DFT results

Formula  Space group  Theory  Remark  Result
tetragonal Fr2AgYBr2Cl4  I4/mmm  PBEsol  -  unit-cell volume 629.4 Å³; number of atoms in the cell 20
MnFe2PtNi2  P4mm  r2SCAN  doubtful  unit-cell volume (6 atoms) 75.32 Å³
rhombohedral CaCN2  R-3m  r2SCAN  -  unit-cell volume (hexagonal axes) 174.6 Å³; number of atoms in the cell 12
tetragonal Zr4CrC2N3  I4mm  PBEsol  not the ground state  unit-cell volume 230.4 Å³; number of formula units Z 2; volume per atom 11.52 Å³
orthorhombic FeNbO4  Cmmm  PET-OMat-S (machine-learned potential)  not the ground state  unit-cell volume 139.5 Å³; number of atoms in the cell 12
monoclinic RbHSe  P21/m  r2SCAN  -  unit-cell volume 176.4 Å³; number of atoms in the cell 6
tetragonal Ga2PSb  P-4m2  PET-OMAD-S (machine-learned potential)  -  unit-cell volume 96.04 Å³; number of formula units Z 1; volume per atom 24.01 Å³
Li2BrCl  P4/mmm  PBE  -  unit-cell volume 76.28 Å³; number of atoms in the cell 4
tetragonal Nb5Tl2Te2  P4/mmm  r²SCAN+rVV10  -  unit-cell volume 410.9 Å³; number of atoms in the cell 18
tetragonal NbPd7  I4/mmm  r2SCAN  -  unit-cell volume 241.9 Å³; number of atoms in the cell 16
orthorhombic Ba3SeTe2  Immm  HSE06  -  unit-cell volume (12 atoms) 495.2 Å³; volume per atom 41.27 Å³
monoclinic BaCu2Si  C2/m  HISS  -  unit-cell volume (8 atoms) 172.6 Å³; volume per atom 21.58 Å³
Cu3Zn2Al  Cmmm  r2SCAN  -  unit-cell volume (Z = 2) 150.7 Å³
tetragonal YIn6  P4/nbm  PET-MAD-S 1.6 (machine-learned potential)  -  unit-cell volume 368.2 Å³; number of formula units Z 2; volume per atom 26.30 Å³
Ti2ReNi2Ga  Cmcm  r2SCAN  -  unit-cell volume (24 atoms) 332.6 Å³
monoclinic In4Ga2As3Sb3  Cm  PET-MAD-S 1.6 (machine-learned potential)  -  unit-cell volume 710.0 Å³; number of formula units Z 2
monoclinic Cs2H4AsPO8  C2  SevenNet-l3i5 (machine-learned potential)  -  unit-cell volume (Z = 2) 515.8 Å³
cubic HgTe  F-43m  r2SCAN  -  unit-cell volume 284.7 Å³; number of atoms in the cell 8; volume per atom 35.58 Å³
monoclinic AgHg2InTe3Se  Cm  LC-ωPBE  -  unit-cell volume 502.7 Å³; number of atoms in the cell 16; volume per atom 31.42 Å³
monoclinic Sn4SSe2Te  P2/m  r2SCAN  -  unit-cell volume 222.9 Å³; number of formula units Z 1
cubic MgAuIn  F-43m  r2SCAN  -  unit-cell volume (Z = 4) 268.3 Å³
orthorhombic Ti2TaMo3  Cmmm  PBEsol  -  unit-cell volume 188.1 Å³; number of atoms in the cell 12
triclinic AgOF  P-1  r2SCAN  -  unit-cell volume (Z = 2) 89.82 Å³
orthorhombic AlO  Immm  LDA  -  unit-cell volume (8 atoms) 98.20 Å³
tetragonal Hf4NiIr3  I4/mmm  r2SCAN  -  unit-cell volume 275.5 Å³; number of atoms in the cell 16; volume per atom 17.22 Å³
tetragonal Ti3WRu3Co  P4mm  PBEsol  -  unit-cell volume (Z = 1) 111.0 Å³
trigonal HfSi2C3  P3m1  r2SCAN  -  unit-cell volume (12 atoms) 145.6 Å³; volume per atom 12.13 Å³
monoclinic OsCrO4  C2/m  PBE+U  -  unit-cell volume 256.8 Å³; number of formula units Z 4; volume per atom 10.70 Å³
monoclinic BaGe2S5  Cm  HSEsol  -  unit-cell volume (Z = 2) 383.2 Å³; volume per atom 23.95 Å³
rhombohedral Hf3VTe8  R-3m  rev-vdW-DF2  -  unit-cell volume (hexagonal axes) 1059 Å³; number of atoms in the cell 36
tetragonal CuInSiTe4  I-4  PBEsol  -  unit-cell volume 424.3 Å³; number of atoms in the cell 14
ZnGaSe2  I-42m  r²SCAN+rVV10  -  unit-cell volume (16 atoms) 396.3 Å³